| Crystal | Symmetry | Method | Remark | Result |
|---|---|---|---|---|
| Nb2VO4 | Pbcn | r2SCAN+U | - | calculated density 6.21 g/cm3; energy relative to competing phases 7 meV atom⁻¹ |
| Ir28Zn28B | C2/m | r²SCAN | - | calculated density 15.22 g/cm3; energy relative to competing phases 31 meV atom⁻¹; cohesive energy (E_coh) 4.53 eV per atom; D(EF) 0.35 per eV per atom |
| Ti7WSnO | C222_1 | r²SCAN | - | calculated density 6.85 g/cm3; cohesive energy (E_coh) 5.36 eV per atom; D(EF) 0.812 per eV per atom |
| CaBiVO5 | Pbca | r2SCAN+U | - | calculated density 5.31 g/cm3; energy relative to competing phases -37 meV atom⁻¹ |
| Sr2MnPt4Ga3 | P-4m2 | r²SCAN | - | calculated density 10.3 g/cm3 |
| ScI4 | P-1 | vdW-DF-cx | - | calculated density 4.37 g/cm3; energy relative to competing phases 52 meV atom⁻¹ |
| Co2Be2B | P-3m1 | PBEsol | - | calculated density 5.37 g/cm3; energy relative to competing phases 401 meV atom⁻¹; D(EF) 0.42 per eV per atom |
| CsSb2S4 | P-1 | r2SCAN+rVV10 | - | calculated density 4.25 g/cm3; energy relative to competing phases -13 meV atom⁻¹; cohesive energy (E_coh) 3.32 eV per atom |
| ordered Mg0.5Cd0.5SnSb2 | I-4 | r²SCAN | - | calculated density 5.126 g/cm3; average distance from each atom to its closest neighbor 2.826 Å; unit-cell parameter a 6.565 Å; lattice parameter c 38.84 Å; mean Cd-site bond distance (CN = 4) 2.828 Å |
| amorphous Si50Ti25Zr25 oxide | - | r2SCAN+rVV10 | a learned potential made the glass | mass density (ρ) 3.31 g/cm3 |
| MnGaGe | P4/nmm | r²SCAN | - | calculated density 6.75 g/cm3; energy relative to competing phases 41 meV atom⁻¹; cohesive energy (E_coh) 3.43 eV per atom; D(EF) 0.43 per eV per atom |
| amorphous Hf51Mg26Lu23 oxide | - | r2SCAN+rVV10 | a learned potential made the glass | mass density (ρ) 8.269 g/cm3; Young's modulus of elasticity 139.276 GPa; mean number of nearest neighbours around a cation 5.903; avg. bond length 2.119 Å; energy of formation ΔEf -3.572 eV per atom |